First-principles data

When Ta2O3(SeO4)2 (R-3m) is calculated with r²SCAN+rVV10 (remark: has imaginary modes), the most imaginary phonon frequency is -66 cm-1, the highest phonon frequency is 1085 cm-1 and the highest longitudinal phonon frequency at gamma is 1085 cm-1.
We ran r²SCAN+SOC on Li2ThGeSe4 (P2/m) and found that its hole mass (harmonic mean over directions) is 0.341 m_e.